Compound & Symmetry & Method & Result \\
\hline
HfWC & P3m1 & PET-MAD-S 1.6 (machine-learned potential) & cell volume 41.51 Å³; number of atoms in the cell 3 \\
SnGe & Pmna & GFN1-xTB (tight binding) & cell volume 226.2 Å³; number of formula units Z 4 \\
Ge6SiO8 & F-43m & PBEsol & volume of the unit cell (Z = 4) 950.9 Å³ \\
GeRuS & Pmn21 & r²SCAN & unit cell volume (Z = 6) 286.2 Å³; volume per atom 15.90 Å³ \\